Computed values

Calculations on dicobalt arsenide [P-62m] with r2SCAN+SOC yield an anisotropy constant K of -0.51 MJ/m³, an anisotropy energy E_ani of -0.092 meV per magnetic atom and a spin magnetization of 0.36 T. With r2SCAN+SOC, we obtain for BaSr2CrF8 [P-1] an anisotropy constant K of 0.31 MJ/m³, an anisotropy energy E_ani of 0.38 meV per magnetic atom, a magnetic anisotropy field HK of 3.3 T, a magnetic hardness parameter κ of 2.65, a theoretical maximum energy product of 11 kJ/m³ and a spin magnetization of 0.24 T. With r2SCAN+SOC, we obtain for Fe3IrPt2 [P4/mmm] an anisotropy constant K of -13.2 MJ/m³ and an anisotropy energy E_ani of -2.3 meV per magnetic atom. Calculations on ordered W0.5Mo0.5F3 [R-3] with r2SCAN+SOC yield an anisotropy constant K of -9.60 MJ/m³ and an anisotropy energy E_ani of -3.4 meV per magnetic atom. With r2SCAN+SOC, we obtain for iron phosphorus trisulfide [P-1] an anisotropy constant K of 0.17 MJ/m³ and an anisotropy energy E_ani of 0.10 meV per magnetic atom. Calculations on MoFeCoNi [I-4m2] with r2SCAN+SOC yield an anisotropy constant K of 0.82 MJ/m³, an anisotropy energy E_ani of 0.12 meV per magnetic atom, a magnetic anisotropy field HK of 2.9 T, a magnetic hardness parameter κ of 1.41, a theoretical maximum energy product of 103 kJ/m³ and a spin magnetization of 0.72 T. Calculations on FePd4Au3 [P4/mmm] with r2SCAN+SOC yield an anisotropy constant K of -0.98 MJ/m³, an anisotropy energy E_ani of -0.76 meV per magnetic atom and a spin magnetization of 0.36 T. Calculations on MnAu3Zn [P2_1/m] with r2SCAN+SOC yield an anisotropy constant K of 1.50 MJ/m³ and an anisotropy energy E_ani of 0.77 meV per magnetic atom.